{"formula": "Al₄ZnAs₄Se", "sg": "R3m", "xc": "r2SCAN+rVV10", "cell volume V (hexagonal axes) [Å³]": 680.1, "number of formula units Z": 3, "volume per atom [Å³]": 22.67}
{"formula": "cubic perovskite KGeI₃", "xc": "PET-MAD-S 1.6 (machine-learned potential)", "volume of the conventional unit cell (5 atoms) [Å³]": 204.8}
{"formula": "NiAs2O4", "sg": "P42/mbc", "xc": "r2SCAN+U", "cell volume V [Å³]": 385.3, "number of atoms in the cell": 28}
{"formula": "BeCs₂GeTe₄", "sg": "C2/c", "xc": "r2SCAN+rVV10", "unit-cell volume (Z = 8) [Å³]": 2372, "volume per atom [Å³]": 37.07}
{"formula": "GeSi₇", "sg": "P6₃mc", "xc": "DFT-HSE06", "cell volume V (16 atoms) [Å³]": 326.7, "volume per atom [Å³]": 20.42}
{"formula": "B2 AgY", "xc": "MACE-MPA-0 (machine-learned potential)", "unit cell volume (Z = 1) [Å³]": 48.75}
{"formula": "Sc₆Sn₃Te₁₁Se", "sg": "Cm", "xc": "r2SCAN+rVV10", "unit cell volume (42 atoms) [Å³]": 1281, "volume per atom [Å³]": 30.51}
{"formula": "Zn₃O₅C", "sg": "P1", "xc": "r2SCAN+rVV10", "cell volume [Å³]": 750.2, "number of formula units Z": 8, "volume per atom [Å³]": 10.42}